Computed values

Li$_{2}$InGaTe$_{4}$ (I-4) by r²SCAN+D3(BJ) → ε$_{s}$ 9.0
Ca2ZrSnS6 (P21/c) by PBEsol (remark: doubtful) → ε$_{s}$ 36.3
ordered MgS$_{0.8}$Te$_{0.2}$ (I-4m2), (001) biaxial strain, ε = +1% by PBEsol → ε$_{s}$ 7.2
AgRuF$_{7}$ (P2$_{1}$/c) by r²SCAN+rVV10 and HSE06 → ε$_{s}$ 6.1
KAcTe$_{2}$ (P6$_{3}$/mmc) by PBEsol → ε$_{s}$ 12.3
K$_{3}$V(O$_{2}$)$_{4}$ (potassium tetraperoxovanadate) (I-42m) by r2SCAN → ε$_{s}$ 9.4
Li$_{2}$SrGeS$_{4}$ (I-42m) by r2SCAN → ε$_{s}$ 9.1
YAs3O9 (Cc) by r2SCAN → ε$_{s}$ 6.6